r²SCAN gives the (001) surface of Ca2Fe9O13 in C2/m (ending in half a plane of CaO over O) an averaged surface energy E_surf of 1.56 J/m² and a mean surface stress (fxx + fyy)/2 (tension positive) of -1.5 N/m.

r²SCAN gives RuSi2TiY (101) in I-4m2 (outermost layer Ti, subsurface Si and, on the other side, outermost layer Y, subsurface Ru) an averaged surface energy E_surf of 2.09 J/m² and a mean surface stress (fxx + fyy)/2 (tension positive) of 1.1 N/m.

r²SCAN predicts that In2OSc6 (111) in Fm-3m (outermost layer O, subsurface Sc3In and, on the other side, outermost layer Sc3In, subsurface Sc3In) has an averaged surface energy E_surf of 1.12 J/m² and a mean surface stress (fxx + fyy)/2 (tension positive) of 0.2 N/m.

r²SCAN predicts that NdRh3Si2 (010) in Imma (outermost layer NdRh, subsurface Si and, on the other side, outermost layer Si, subsurface 2 Rh) has an averaged surface energy E_surf of 2.01 J/m² and a mean surface stress (fxx + fyy)/2 (tension positive) of 1.2 N/m.